First-principles data

| Crystal | Symmetry | Case | Method | Remark | γ_surf [J/m^2] |
|---|---|---|---|---|---|
| BiRhS | No. 198 | (100) slab, terminated by BiS over Rh | r2SCAN | - | 0.9 |
| CaLa4Te5 | No. 139 | (001) slab, 16.0 Å thick film | PBEsol | - | 0.5 |
| Fe4Pt2Pd2Ni | No. 12 | (100) slab, 21.5 Å thick film | PET-OMat-S (machine-learned potential) | - | 1.9 |
| Sc3Ir2Cu | P4/mmm | (110) surface, 4.4 Å film | r2SCAN+D3(BJ)+SOC | doubtful: it includes the strain energy of another functional's geometry | 1.9 |
| r-TiAl2 | - | (001) slab | r2SCAN | - | 1.7 |
| LaCuOSe | No. 129 | (102) slab, terminated by CuO over Se | r2SCAN | - | 0.6 |
| L10 FeNi | - | (201) slab | r2SCAN | - | 2.6 |
| Zr3O | No. 162 | (2-1-11) slab | r2SCAN | - | 1.7 |
| CdAlSbS | R3m | (11-20) surface, 10.6 Å film | rev-vdW-DF2 | doubtful: it includes the strain energy of another functional's geometry | 0.5 |
| TeO2 | No. 14 | (001) slab | r2SCAN+D4 | - | 0.3 |
| LaScNi2Ga2 | No. 164 | (10-10) slab, 14.7 Å thick film | r2SCAN+rVV10 | doubtful: the cells may differ in a second way, such as a distortion that only some of them made, so their differences needn't come from the stated change | 1.8 |
| double perovskite Ba2ScSbO6 | - | (311) slab | r2SCAN | - | 1.4 |